DFT results

## gray antimony (Sb)
PET-MAD-S 1.6 (machine-learned potential) results
unit cell volume (hexagonal axes, 6 atoms): 190.1 Å³

## wurtzite ZnTe [P63mc]
r2SCAN results
cell volume V (4 atoms): 113.3 Å³

## Sn6Si3Ge [R3m]
N12 results
volume of the conventional unit cell (hexagonal axes): 858.1 Å³
number of atoms in the cell: 30

## scandium tin oxide (Sc4SnO) [C2/c]
r2SCAN results
unit cell volume (Z = 4): 465.1 Å³

## Cu4Hg2SnGeS8 [Amm2]
MACE-MPA-0 (machine-learned potential) results
unit-cell volume: 679.2 Å³
number of formula units Z: 2

## Ti3Co3Ge2Si [P-6]
r2SCAN results
unit cell volume: 119.0 Å³
number of formula units Z: 1

## lead zinc titanium sulfide (PbZnTiS4) [R3m]
LDA results
unit cell volume (hexagonal axes, 21 atoms): 446.3 Å³
volume per atom: 21.25 Å³

## Bi2Sn2Te5 [P-3m1]
HSE06 results
cell volume: 314.5 Å³
number of atoms in the cell: 9

## tetragonal PbTiO3 [P4mm]
mBEEF results
remark: doubtful: it relaxed to a cell whose proportions differ from the given one's by over 8%
volume of the unit cell (5 atoms): 69.87 Å³

## HgMgO2 [R3m]
PBEsol results
unit cell volume (hexagonal axes): 172.5 Å³
number of atoms in the cell: 12

## A15 Nb3Ga [Pm-3n]
mBEEF results
unit cell volume (Z = 2): 135.1 Å³
volume per atom: 16.89 Å³

## Hf-Ta-W compound HfTa3W4 [P4/mmm]
PET-OMat-S (machine-learned potential) results
unit cell volume (Z = 1): 139.2 Å³

## Na2CaMnP2O8 [P-3m1]
HSE06 results
cell volume V (14 atoms): 164.6 Å³

## cadmium mercury selenide (CdHgSe2) [R3m]
PBEsol results
cell volume V (hexagonal axes): 341.8 Å³
number of formula units Z: 3

## rock-salt TiN [Fm-3m]
PBE+rVV10L results
volume of the unit cell (Z = 4): 76.37 Å³

## Sr2Ti2P2OF2 [I4/mmm]
SevenNet-0 (machine-learned potential) results
unit cell volume: 296.8 Å³
number of formula units Z: 2

## calcium iridium germanide (CaIr2Ge2) [Fmmm]
r2SCAN results
cell volume V (Z = 4): 358.6 Å³
volume per atom: 17.93 Å³

## Ti-Ag-Cu compound Ti2AgCu [P4mm]
PET-OMat-S (machine-learned potential) results
unit-cell volume: 63.01 Å³
number of formula units Z: 1

## Cs-Ba-Ag-Au compound Cs2Ba4Ag20Au3 [R3m]
r2SCAN+rVV10 results
conventional cell volume (hexagonal axes, Z = 3): 2109 Å³

## magnesium zinc oxide (MgZn3O4) [Cm]
r2SCAN results
unit cell volume: 189.3 Å³
number of formula units Z: 2

## barium lanthanum copper oxide (Ba2LaCu3O7) [Pmmm]
r2SCAN results
volume of the unit cell (Z = 1): 178.8 Å³
volume per atom: 13.75 Å³

## 3C-SiC
rev-vdW-DF2 results
unit cell volume: 83.59 Å³
number of formula units Z: 4
volume per atom: 10.45 Å³

## Fe-Pd-Ga compound Fe7Pd4Ga [P-3m1]
r2SCAN results
cell volume V (Z = 1): 160.1 Å³

## RhSn12Ge2AsO32 [Fmmm]
HSE06 results
cell volume: 2189 Å³
number of atoms in the cell: 192

## mercury zinc telluride (HgZnTe2) [R3m]
SCAN+rVV10 results
unit cell volume (hexagonal axes): 368.6 Å³
number of formula units Z: 3
volume per atom: 30.72 Å³

## Sr2GeF8 [C2/m]
r2SCAN results
unit cell volume (Z = 2): 324.7 Å³
volume per atom: 14.76 Å³

## NiB4O7 [Cmcm]
r2SCAN+U results
unit-cell volume (Z = 4): 357.6 Å³

## Sb2TeSe2 [C2/m]
BEEF-vdW results
unit-cell volume: 630.9 Å³
number of atoms in the cell: 20

## hafnium iridium hydride (HfIr3H) [Pm-3m]
SCAN results
unit cell volume (5 atoms): 61.90 Å³

## Ta5VC3 [P31m]
r2SCAN results
unit cell volume (9 atoms): 120.3 Å³
volume per atom: 13.37 Å³

## Pd-Au-Sn compound PdAuSn4 [P4/mmm]
r2SCAN+SOC results
unit cell volume (6 atoms): 143.3 Å³
volume per atom: 23.89 Å³

## Bi2CdGeS6 [Pmn21]
r2SCAN+rVV10 results
volume of the conventional unit cell (20 atoms): 490.8 Å³